First-principles data

With DFT (r2SCAN), we obtain for Pd4Ag4Au [No. 139] a product of resistivity and electron mean free path along the least favourable axis of 13.1 ×10⁻¹⁶ Ω m².
Calculations on ScCo2Al10 [No. 63] with DFT (r2SCAN) yield a product of resistivity and electron mean free path along the least favourable axis of 42.0 ×10⁻¹⁶ Ω m².
Calculations on FeMo2Te4 [No. 1] with r2SCAN+rVV10 yield a product of resistivity and electron mean free path along the least favourable axis of 256 ×10⁻¹⁶ Ω m² and a spin polarisation of the current of 26 %.
Calculations on Y2Mn3Al9 [Cmcm] with DFT (r2SCAN) yield a product of resistivity and electron mean free path along the least favourable axis of 58.3 ×10⁻¹⁶ Ω m² and a spin polarisation of the current of -5 %.
With r2SCAN+rVV10, we obtain for Y4AuAsTe2 [P2/m] a product of resistivity and electron mean free path along the least favourable axis of 29.8 ×10⁻¹⁶ Ω m².
With r2SCAN+rVV10, we obtain for stage-2 LiC12 a product of resistivity and electron mean free path along the least favourable axis of 52.5 ×10⁻¹⁶ Ω m².
Calculations on Ca4AuBiO [No. 107] with r2SCAN+rVV10 yield a product of resistivity and electron mean free path along the least favourable axis of 58.8 ×10⁻¹⁶ Ω m².
Calculations on BaIrBi3 [No. 31] with r2SCAN+rVV10 yield a product of resistivity and electron mean free path along the least favourable axis of 36.1 ×10⁻¹⁶ Ω m².